- trigonal Ba3NbTi2O9 [P-3m1, trigonal]: rVV10 density of states within about 0.4 eV of the Fermi level 0.209 states/eV per atom
- trigonal In2ZrF6 [P-3m1, trigonal]: hybrid DFT (HSE06) calculated least direct gap 2.76 eV, calculated band gap with spin-orbit coupling 1.66 eV
- monoclinic CdNiSi2O6 [C2/c, monoclinic], (110) surface: r²SCAN+U surface energy 1.03 J/m2
- LaRh2Cu4 [I4/mmm]: DFT (r2SCAN) phonon-limited resistivity at 300 K 42.9 μΩ cm
- tetragonal Mn2FeF6 [P42/mnm, tetragonal]: r²SCAN+U (remark: without LO-TO splitting) highest zone-center phonon frequency 484 cm-1
- antiferroelectric NH4H2PO4: r²SCAN+rVV10 electron density of states mass 0.55 m_e, effective density of conduction states at 300 K 1e+19 per cm³, distance to the next conduction band 1.95 eV, hole mass 11 m_e, hole density of states mass 14 m_e, effective density of valence states at 300 K 1.4e+21 per cm³
- rhombohedral CaSc2Ni9 [R-3m, rhombohedral]: DFT (r2SCAN) states at the Fermi level 0.71 per eV per atom
- rhombohedral In2PAs [R3m, rhombohedral], +3% biaxial strain in the (0001) plane, other dimensions held: PET-OMat-S (machine-learned potential) (remark: without LO-TO splitting) highest zone-center phonon frequency 286 cm-1